Computed values

Q: What does r²SCAN+rVV10 give for tetragonal ordered ZnS₀.₅Se₀.₅ (P4̄m2)?
A: The unit cell volume is 83.58 Å³ and the number of atoms in the cell is 4.

Task: estimate the PBEsol result for tetragonal Pb₄GeS₃Se₂ (I4mm).
Answer: unit cell volume (Z = 2) 514.3 Å³ and volume per atom 25.72 Å³